compound, symmetry, case, method, compression modulus [GPa]
manganese iron gallium oxide MnFeGaO4, Imma, -, r2SCAN+U, 179
SbO2(OH), P21/c, -, r²SCAN, 63
Ta-Al compound TaAl2, Pnma, -, r²SCAN, 150
silver magnesium gallium sulfide AgMg2GaS4, I-42m, -, r²SCAN, 63
Y12Ni6Bi, Im-3, -, r²SCAN, 59
Zr-Ga-Al compound ZrGa2Al, I-4m2, -, r²SCAN, 111
BiZnO2Cl, P21/m, -, r2SCAN+rVV10, 42
yttrium silver oxide YAgO2, P63/mmc, -, r²SCAN, 116
Pd-Bi compound PdBi, P21/c, -, GGA-PBEsol, 108
barium hafnium oxide Ba3Hf2O7, I4/mmm, -, r²SCAN, 135
MgFe2RuC, P4/mmm, -, r²SCAN, 169
Mg-Ag-Zn compound MgAg3Zn2, P4/mmm, -, r²SCAN, 91
yttrium copper silicide YCuSi, I41md, -, r²SCAN, 104
Mg-Ga-Bi compound Mg14GaBi, Amm2, -, r²SCAN, 41
MoPt12Ga3, P4/mmm, -, r²SCAN, 243
ordered Fe2Rb0.5K0.5Se2, P4/mmm, 1 + 1 superlattice, PET-OMat-S (machine-learned potential), 22